DFT results

At the DFT (LDA) level, NiSc2SiO6 (R-3) shows a magnetization M of 0.20 μ_B/atom.

At the r²SCAN with spin–orbit coupling level, electrons in GeS (P4/nmm) (remark: The undoped crystal's own electrons and holes change the coefficient by 10 μV/K or more up to 10¹⁹ per cm³ at 900 K, and the second set's often at heavier doping and lower temperature too. Those values hang on the gap, and on giving electrons and holes the same relaxation time. r2SCAN usually makes a gap too narrow. HSE06 gives these bands a gap of 1.13 eV) shows a 900 K Seebeck coefficient when doped to 1e+18 carriers per cubic centimeter of -289 μV K⁻¹, a 900 K Seebeck coefficient when doped to 1e+19 carriers per cubic centimeter of -542 μV K⁻¹, a 900 K Seebeck coefficient when doped to 1e+20 carriers per cubic centimeter of -358 μV K⁻¹ and a 900 K Seebeck coefficient when doped to 1e+21 carriers per cubic centimeter of -177 μV K⁻¹.

According to DFT (r2SCAN), BaMg2Al2N4 (Cm) (temp. 300 K) has a median mean free path (MFP) of heat-conducting phonons of 87 nm, a median vg of heat-carrying phonons of 3.7 km s⁻¹ and a median relaxation time of heat-carrying phonons of 23 ps.

At the DFT (r2SCAN) level, LaRuSn (Pnma) shows an average interband dielectric loss factor ε″ over the 800–2500 nm band of 23.

According to DFT (r2SCAN), Sc2NbMn5B2 (P4/mbm) has a magnitude of the Nb quadrupole coupling constant of 5.69 MHz, a highest Nb NQR frequency of 0.948 MHz, a principal component of the electric field gradient at the boron site of -0.37 ×10²¹ V/m², an asymmetry parameter of the electric field gradient at B of 0.01, a magnitude of the B quadrupole coupling constant of 0.362 MHz and a highest B NQR frequency of 0.181 MHz.

At the r²SCAN+U level, AgNi(CO3)2 (C2/c) shows an effective mass of electrons of 8.60 m0.

At the DFT (r2SCAN) level, MnPt9Ga2 (P4/mmm) shows a principal component of the electric field gradient at the gallium site of -0.06 ×10²¹ V/m², an asymmetry parameter of the electric field gradient at Ga of 0.00, a magnitude of the Ga quadrupole coupling constant of 0.231 MHz and a highest Ga NQR frequency of 0.116 MHz.

At the DFT (r2SCAN) level, HfW2 (I4/mmm) shows a shear modulus of 81 GPa and a modulus of elasticity in tension of 216 GPa.

According to r²SCAN with HSE06 band edges, Ti_La in hexagonal La2O3 (P-3m1) has a (2-/3-) charge transition level above the VBM of 5.15 eV.

According to mTASK, Al7N5As2 (R3m) has a DOS near EF (about ±0.4 eV) of 0.163 states/eV per atom.

According to HSE06+BSE, KBa2BiO5 (Immm) (-1% biaxial strain in the (010) plane) has an Eb (lowest direct exciton) of 0.938 eV.

At the DFT (r2SCAN) level, Ag3BeF5 (I4/mcm) shows a ΔHf of -1.95 eV/atom.

At the DFT (r2SCAN) level, Li2H2Te (Immm) shows an electron effective mass along [100] of 0.20 m0, an effective mass of electrons along the crystallographic b axis of 0.53 m0 and an electron effective mass along [001] of 0.86 m0.

According to DFT (r2SCAN), BaAu2In2 (I4/mmm) has a ρλ along the worst axis of 21.0 ×10⁻¹⁶ Ω m².

At the r²SCAN+rVV10 level, Cmc21 Si2N2O(110) on Im-3m W(100) (remark: an idealized interface; this method failed its lab check) shows an inverse interface capacitance 1/Ci (ions frozen) of -1.8 m²/F and an additional equivalent oxide thickness (EOT) with clamped ions of -0.6 Å.

According to DFT (r2SCAN), Fe4N3 (P-43m) has a cell volume per atom of 10.8 Å³/atom.